Calculated properties

| Crystal | Symmetry | Case | Method | Surface formation energy [J/m2] |
|---|---|---|---|---|
| As2PtTh2 | P63/mmc | (10-14) facet | r²SCAN+rVV10 | 1.4 |